{"compound": "BaSiN₂", "space_group": "Cmce", "method": "HSE06 with spin-orbit coupling where it matters, at 300 K", "HSE06 electron DOS mass [m_0]": 2.35}
{"compound": "Ta₃MoGeP₃", "space_group": "Amm2", "method": "r2SCAN-L", "DOS within ~0.2 eV of EF [states/eV per atom]": 0.243}
{"compound": "Sr2Ir12Si7", "space_group": "P-6", "method": "DFT (r2SCAN)", "unscreened intraband plasma energy [eV]": 1.74, "minimum unscreened plasma energy over polarizations [eV]": 1.30, "lowest plasmon energy ħω_pl [eV]": 21.32, "solar absorptance of an opaque sample [%]": 45, "visible light transmittance of a 10 nm film [%]": 22, "spectral width of the hyperbolic regime [eV]": 0.00}
{"compound": "TiV₄W", "space_group": "F4̄3m", "system": "+2% biaxial strain parallel to (001)", "method": "DFT (PBEsol)", "remark": "without LO-TO splitting", "top zone-centre optical mode [cm-1]": 390}
{"compound": "Ca₂Pd₃InGe₄", "space_group": "P4̄m2", "method": "DFT (r2SCAN)", "Ca 3d PDOS at EF (states/eV/Ca atom)": 0.29, "Pd 4d PDOS at EF (states/eV/Pd atom)": 0.30, "In 5s PDOS at EF (states/eV/In atom)": 0.027, "In 5p PDOS at EF (states/eV/In atom)": 0.17, "Ge 4s PDOS at EF (states/eV/Ge atom)": 0.077, "Ge 4p PDOS at EF (states/eV/Ge atom)": 0.51}
{"compound": "LiSbO3", "space_group": "R3c", "method": "DFT (r2SCAN)", "theoretical density [g cm⁻³]": 5.74, "energy above the convex hull of competing phases [meV/atom]": 20, "E_coh [eV/atom]": 4.36}
{"compound": "antifluorite dirubidium selenide", "space_group": "Fm3̄m", "system": "CB electrons", "method": "HSE06 with spin–orbit coupling", "Seebeck coefficient (1e+18 cm⁻³ doping, 900 K) [μV K⁻¹]": -494, "Seebeck coefficient (1e+19 cm⁻³ doping, 900 K) [μV K⁻¹]": -298, "Seebeck coefficient (1e+20 cm⁻³ doping, 900 K) [μV K⁻¹]": -125}
{"compound": "Hf₂ZrInB", "space_group": "P4/mmm", "method": "DFT (r2SCAN)", "electric field gradient Vzz at B [×10²¹ V/m²]": 0.00}
{"compound": "Ca₂AgGa₂", "space_group": "P4/mbm", "method": "DFT (r2SCAN)", "reflectance at 450 nm [%]": 62, "reflectance at 550 nm [%]": 64, "reflectance at 633 nm [%]": 69, "reflectance at 650 nm [%]": 69}
{"compound": "Rh₅Ir₆Cu", "space_group": "Immm", "method": "DFT (r2SCAN)", "electric field gradient Vzz at Cu [×10²¹ V/m²]": 1.01, "copper electric field gradient (EFG) asymmetry parameter": 0.24, "size of the Cu NMR quadrupolar coupling CQ [MHz]": 5.37, "highest NQR transition frequency for Cu [MHz]": 2.71}
{"compound": "SrCu₂GeSe₄", "space_group": "Ama2", "system": "missing Se atom, 4b site (0.25, 0.39, 0.26), under growth conditions most favorable to the defect", "method": "r2SCAN with HSE06 band edges", "remark": "further charges may be stable", "formation energy with the Fermi level at midgap [eV]": 1.24}
{"compound": "Ge₂MoF₈", "space_group": "P1̄", "method": "r2SCAN+U+rVV10", "in-plane hole mass [m_0]": 5.6, "DOS effective mass m*_DOS (holes) [m_0]": 5.6, "effective DOS Nv (T = 300 K) [cm⁻³]": 3.3e+20, "energy offset ΔE to the next same-spin valence band [eV]": 0.25, "E_VBM − E_VBM(opposite spin) [eV]": 0.68}
{"compound": "Ba₂AuInO₄", "space_group": "P4/mmm", "system": "positive charge carriers (holes)", "method": "r2SCAN with spin–orbit coupling", "maximum PF/τ at room temperature [×10¹⁰ W/(m K² s)]": 16, "maximum PF/τ at 600 K [×10¹⁰ W/(m K² s)]": 27, "maximum PF/τ at 900 K [×10¹⁰ W/(m K² s)]": 30}
{"compound": "BaNaBiS₃", "space_group": "P2₁/m", "method": "DFT (r2SCAN)", "atomic volume [Å3/atom]": 27.1}
{"compound": "TaMnFe₂C", "space_group": "P4/mmm", "method": "DFT (r2SCAN)", "size of the Mn NMR quadrupolar coupling CQ [MHz]": 20.1, "highest NQR transition frequency for Mn [MHz]": 6.02, "electric field gradient Vzz at Fe [×10²¹ V/m²]": 3.00, "iron electric field gradient (EFG) asymmetry parameter": 0.46, "electric field gradient Vzz at C [×10²¹ V/m²]": -0.50, "carbon electric field gradient (EFG) asymmetry parameter": 0.00}
{"compound": "MoZnAl2", "space_group": "I-4m2", "system": "(110) surface", "method": "DFT (r2SCAN)", "work function [eV]": 4.33}
{"compound": "CoGa₅", "space_group": "I4/mcm", "system": "substitutional Cd on the Ga site (2-fold site), substituted fraction x = 1/20", "method": "DFT (r2SCAN)", "DOS within ~0.4 eV of EF [states/eV per atom]": 0.405}
{"compound": "BaCa₃Zn₂", "space_group": "P4mm", "method": "DFT (PBEsol)", "DOS within ~0.4 eV of EF [states/eV per atom]": 0.862}
{"compound": "ScPdPtCu", "space_group": "F4̄3m", "method": "DFT (r2SCAN)", "reflectance at 450 nm [%]": 47, "reflectance at 550 nm [%]": 50, "reflectance at 633 nm [%]": 58, "reflectance at 650 nm [%]": 59}
{"compound": "YZrMo₄", "space_group": "F4̄3m", "method": "DFT (r2SCAN)", "4d-projected electron count per Y site in the occupied bands": 2.1, "normalized first moment of the occupied Y 4d projected density of states about EF [eV]": -1.55, "4d-projected electron count per Zr site in the occupied bands": 2.9, "normalized first moment of the occupied Zr 4d projected density of states about EF [eV]": -1.38, "4d-projected electron count per Mo site in the occupied bands": 5.2, "normalized first moment of the occupied Mo 4d projected density of states about EF [eV]": -1.94}
{"compound": "1L-h-BN on a Ta(110) electrode", "method": "r2SCAN+rVV10 with HSE06 band edges", "φBn [eV]": 3.117, "φBp [eV]": 2.503}
{"compound": "(110)-oriented Cs₂Ni₃S₄ surface", "space_group": "Fmmm", "system": "slab thickness = 5.0 Å", "method": "DFT (r2SCAN)", "γ_surf [J/m2]": 0.68}
{"compound": "MgSiP2", "space_group": "Pna21", "system": "P on Si's site, in the growth that favours it most", "method": "r2SCAN with HSE06 band edges", "remark": "further charges may be stable", "ΔEf(q = +1) with the Fermi energy at the VBM [eV]": -0.24, "ΔEf(q = 0) with the Fermi energy at the VBM [eV]": 1.58, "ΔEf(q = -1) with the Fermi energy at the VBM [eV]": 3.34}
{"compound": "InGaSb₂(112) [zincblende (110)] with a cubic CdSe(110) overlayer, lattice match 2", "method": "r2SCAN+rVV10", "remark": "not checked against measurements", "VBO (film relative to the substrate) [eV]": -1.32, "CBO (film relative to the substrate) [eV]": -0.26}
{"compound": "Ir4Pt", "space_group": "I4/m", "method": "DFT (r2SCAN)", "C_abs/V of a small sphere in water (400–700 nm) [μm²/μm³]": 7.3, "C_abs/V of a small sphere in water (700–1350 nm) [μm²/μm³]": 1.7}
{"compound": "K₃VO(CO₃)(O₂)₂", "space_group": "Cm", "method": "DFT (r2SCAN)", "square root of the per-axis mean-square displacement (MSD) of K at 0 K [angstrom]": 0.064, "square root of the per-axis mean-square displacement (MSD) of V at 0 K [angstrom]": 0.044, "square root of the per-axis mean-square displacement (MSD) of C at 0 K [angstrom]": 0.057, "square root of the per-axis mean-square displacement (MSD) of O at 0 K [angstrom]": 0.069}
{"compound": "cubic perovskite rubidium magnesium trifluoride", "space_group": "Pm3̄m", "system": "positive charge carriers (holes)", "method": "HSE06 with spin–orbit coupling", "Seebeck coefficient (1e+18 cm⁻³ doping, 900 K) [μV K⁻¹]": 931, "Seebeck coefficient (1e+19 cm⁻³ doping, 900 K) [μV K⁻¹]": 733, "Seebeck coefficient (1e+20 cm⁻³ doping, 900 K) [μV K⁻¹]": 535, "Seebeck coefficient (1e+21 cm⁻³ doping, 900 K) [μV K⁻¹]": 337}
{"compound": "Ta₂NbCo₉", "space_group": "R3̄m", "method": "DFT (r2SCAN)", "electric field gradient Vzz at Ta [×10²¹ V/m²]": -2.38, "tantalum electric field gradient (EFG) asymmetry parameter": 0.00, "size of the Ta NMR quadrupolar coupling CQ [MHz]": 182, "highest NQR transition frequency for Ta [MHz]": 39.1, "electric field gradient Vzz at Nb [×10²¹ V/m²]": -1.81, "niobium electric field gradient (EFG) asymmetry parameter": 0.00}
{"compound": "Pt₃Ge₄", "space_group": "C2/m", "method": "DFT (r2SCAN)", "density of states at the Fermi level [per eV per atom]": 0.29}
{"compound": "HfZrNiSi₃", "space_group": "Amm2", "method": "MACE-MPA-0 (machine-learned potential)", "Voigt–Reuss–Hill shear modulus [GPa]": 58.76, "VRH-averaged elastic modulus E [GPa]": 152.3, "Hill-averaged Poisson ratio": 0.296, "polycrystalline longitudinal sound velocity [km/s]": 5.359, "shear sound speed (polycrystalline) [km/s]": 2.884, "θD from the mean sound velocity [K]": 379.1}
{"compound": "SrMoF₅", "space_group": "C2/c", "method": "r2SCAN+U", "electric field gradient Vzz at Sr [×10²¹ V/m²]": -6.47, "strontium electric field gradient (EFG) asymmetry parameter": 0.42, "size of the Sr NMR quadrupolar coupling CQ [MHz]": 47.7, "highest NQR transition frequency for Sr [MHz]": 7.83, "electric field gradient Vzz at Mo [×10²¹ V/m²]": -8.52, "molybdenum electric field gradient (EFG) asymmetry parameter": 0.88}
{"compound": "Na₂PdP₂O₇", "space_group": "C2/c", "method": "DFT (r2SCAN)", "shear modulus μ [GPa]": 26.4, "Young's modulus [GPa]": 66.9, "Poisson's coefficient ν": 0.27, "theoretical density [g cm⁻³]": 3.50, "hydrostatic bulk modulus [GPa]": 45.0, "A^U": 1.6}